Calculated properties

Q: What does Stillinger-Weber (force field) give for ordered CdS0.6Se0.4 (space group I-4m2, tetragonal)?
A: The lowest zone-center optical phonon frequency (negative if imaginary) is 62.07 cm-1.

In the lab, unstrained GaMnGe (Cu2Sb type, P4/nmm) shows an ordered moment of 1.66 μB (for Mn, M(I) site).
Q: What does HSE06 give for GaMnGe (space group P4/nmm, tetragonal) (-1.6% uniaxial strain along [100])?
A: The D(E) averaged from about 0.2 eV below to about 0.2 eV above EF is 0.216 states/eV per atom, the DOS spin polarization near EF is 2.36 % and the largest single-site spin moment (m_max) is 3.996 μ_B.

Q: What does Boltzmann equation in r2SCAN give for Ruddlesden–Popper Ti2Sr3O7 (space group I4/mmm, tetragonal)?
A: The fractional contribution of intermode tunnelling to κph at T = 300 K from the phonon Boltzmann equation in r2SCAN is 16.68 %, the lattice thermal conductivity anisotropy κ_max/κ_min at 300 K (r2SCAN) is 1.93, the lattice thermal conductivity along the least conductive direction at 300 K (r2SCAN) is 3.02 W/(m·K), the mean phonon Γ/ω (r2SCAN, 300 K) is 3.9 % and the average lattice thermal conductivity at 300 K from the Boltzmann transport equation with r2SCAN is 4.89 W/(m·K).

Task: estimate the r2SCAN+rVV10 result for ZnCd2Te2Se (space group Cmc21, orthorhombic) (anion: Se).
Answer: reaction energy for hydrolysis to H2Se 0.48 eV per H₂O